HSE06+D3 predicts that rhombohedral CaMgBiBr (R-3m, no. 166) has a lowest q = 0 optical phonon frequency ν<sub>opt</sub> (minus sign if imaginary) of 39.12 cm⁻¹.

DFT-PBEsol gives tetragonal BaMg<sub>2</sub>AuZn (I4mm, no. 107) a lowest q = 0 optical phonon frequency ν<sub>opt</sub> (minus sign if imaginary) of 71.28 cm⁻¹, a phonon-limited basal-plane resistivity at 300 K of 21.16 micro-ohm cm, a c-axis electron-phonon resistivity at 300 K of 23.98 micro-ohm cm, an electron-phonon coupling parameter of 0.457 and an average distance an electron travels between collisions at 300 K of 6.496 nm.

DFT-HSE06 gives Na2YBiSe4 (P2/m) a lowest q = 0 optical phonon frequency ν<sub>opt</sub> (minus sign if imaginary) of 51.64 cm⁻¹.

r2SCAN+D3(BJ)-ATM gives LiNbO3-type zinc metatitanate a lowest q = 0 optical phonon frequency ν<sub>opt</sub> (minus sign if imaginary) of 128.9 cm⁻¹, an average high-frequency dielectric constant of 5.534, an orientationally averaged refractive index in the long-wavelength limit of 2.352 and a Δn (n<sub>e</sub> − n<sub>o</sub>) of -0.141.

DFT (LDA) gives rhombohedral Sc<sub>2</sub>SnSe (R-3m, no. 166) (cell parameters taken from Sc<sub>2</sub>GeSe) a lowest q = 0 optical phonon frequency ν<sub>opt</sub> (minus sign if imaginary) of 161.5 cm⁻¹.

rev-vdW-DF2 predicts that trigonal Sn<sub>2</sub>PtTe<sub>6</sub> (P-3m1, no. 164) has a lowest q = 0 optical phonon frequency ν<sub>opt</sub> (minus sign if imaginary) of 20.72 cm⁻¹.

DFT-r2SCAN gives tetragonal In<sub>2</sub>SnS (I-42d, no. 122) (+1.5% strain applied along the [110] axis) a lowest q = 0 optical phonon frequency ν<sub>opt</sub> (minus sign if imaginary) of 42.92 cm⁻¹.

DFT-r2SCAN predicts that HfSn2PtS8 (C2/m) has a lowest q = 0 optical phonon frequency ν<sub>opt</sub> (minus sign if imaginary) of -36.45 cm⁻¹.